* MgZnGa2 in Pnma, orthorhombic: r2SCAN with the coupling to phonons γ (r2SCAN) 3.45 mJ/(mol K²)
* Cu5CdSn2Te4Se4 in P-42m, tetragonal: r2SCAN with the coupling to phonons γ (r2SCAN) 13.36 mJ/(mol K²)